DFT results

tetragonal Au3Ni (P4/mmm) by HSE06 hybrid DFT → volume of the conventional unit cell (4 atoms) 62.92 Å³
rhombohedral Ir2V6Ti3Zr (R3m) by DFT (PBEsol) → volume of the conventional unit cell (hexagonal axes, 36 atoms) 537.8 Å³